Computed values

DFT-r2SCAN gives La₃Mg₂In₃ (Immm) an E_f of -0.46 eV per atom.
r²SCAN+U+rVV10 shifted to the HSE06 gap predicts that CsUVBr₆ (P312) has a n(0) of 1.73, an optical permittivity ε_opt of 2.98, a real refractive index (589 nm) of 1.77, an optical birefringence (λ → ∞) of 0.030, a 589 nm birefringence of 0.041 and an Abbe number Vd of 21.